TaN (P$\bar{6}$2m, #189) was studied in Meep, on r²SCAN, where its wire-grid extinction ratio at 365 nm equals 39.5 dB and its wire-grid transmittance at 365 nm equals 62 %.